monoclinic YGaAlN3 [Cc, no. 9] by r2SCAN, for one domain at 0 K => size of the longitudinal piezoelectric coefficient d along c 11.4 pC/N
cubic AlCr4Se8 [F-43m, no. 216] by DFT (r2SCAN) => mean Bader charge (Al) 2.21 e, mean Bader charge (Cr) 1.25 e, mean Bader charge (Se) -0.90 e
monoclinic ZnCr2O7 [P2_1, no. 4] by DFT (r2SCAN) => energy above hull 52 meV/atom, cohesive energy 4.52 eV/atom, density 2.87 g/cm³
monoclinic NaAg2PtBr8 [P2/m, no. 10] by r2SCAN+rVV10 => net moment 0.00 μB/atom
Fe2Co5Ni [I4/mmm] by DFT (r2SCAN) => permittivity at 633 nm (ε1) -8.7, permittivity at 633 nm (ε2) 23
tetragonal CaLaRh2 [P4/mmm, no. 123] by DFT (r2SCAN) => plasma frequency 4.98 eV, rms Fermi velocity 7.75 ×10⁵ m/s, resistivity times mean free path 15.5 ×10⁻¹⁶ Ω m², lowest plasma frequency 3.81 eV, highest plasma frequency 5.47 eV, resistivity times mean free path along best axis 13.0 ×10⁻¹⁶ Ω m²
GaAl4P4As [R3m] by DFT (r2SCAN) => volume 20.9 Å³/atom
cubic TiAu2Zn [Fm-3m, no. 225] by DFT (r2SCAN) => colour CIELAB (L*) 69, colour CIELAB (a*) 2, colour CIELAB (b*) -7, colour CIELAB (C*) 7
rhombohedral CsCr(CO3)2 [R-3, no. 148], for T = 300 K by r2SCAN+U => lattice thermal conductivity (a) 4.2 W/(m K), lattice thermal conductivity (b) 4.2 W/(m K), lattice thermal conductivity (c) 1.6 W/(m K)
rhombohedral Mg2GaCr3S8 [R-3m, no. 166] by DFT (r2SCAN) => elastic constant (C11) 144 GPa, elastic constant (C12) 62.0 GPa, elastic constant (C13) 52.5 GPa, elastic constant (C33) 157 GPa, elastic constant (C44) 31.2 GPa, elastic constant (C14) 13.1 GPa
Ru on AlN(10-10) by r2SCAN with HSE06 band edges (remark: this method failed its lab check) => electron barrier 3.04 eV, hole barrier 2.57 eV
tetragonal CdZn4S2Se3 [I-4m2, no. 119] by DFT (PBEsol) => energy of formation -0.68 eV/atom
V3CrMn2 [P4/mmm] by DFT (r2SCAN) => permittivity at 633 nm (ε1) 9.8, permittivity at 633 nm (ε2) 19
MoSe0.233Te1.767 [P63/mmc], random alloy by hybrid DFT (HSE06) => calculated band gap with spin-orbit coupling 1.22 eV, calculated least direct gap 1.44 eV, calculated gap bowing 0.01 eV
Cs2V5O13 [I4mm] by r2SCAN+U => shear modulus 16.9 GPa, Young's modulus 39.0 GPa, Poisson ratio 0.15, density 3.38 g/cm³, hydrostatic bulk modulus 16.0 GPa, universal anisotropy index 1.4; vs experimental value: density 3.39 g/cm³ (tetragonal)
Pb2Fe(CN)6 [P-3] by r2SCAN+rVV10 => energy above hull 207 meV/atom, cohesive energy 5.58 eV/atom, density 4.50 g/cm³, formation energy with spin-orbit coupling 0.210 eV/atom